Simulation summary

Crystal	Symmetry	Case	Functional	Remark	E_sol at the solubility limit [eV]	ΔV [Å³ per solute atom]
WRu3	P-6m2	dilute Si solute	DFT (r2SCAN)	it replaces W	0.41	-3.5
Y₃Pd₂Si₃	Cmcm, orthorhombic	isolated In solute atom	DFT (r2SCAN)	it replaces Si	0.48	10.4
titanium silicon carbide (Ti₃SiC₂)	P6₃/mmc, hexagonal	isolated Al solute atom	DFT (r2SCAN)	it replaces Si	-0.07	2.8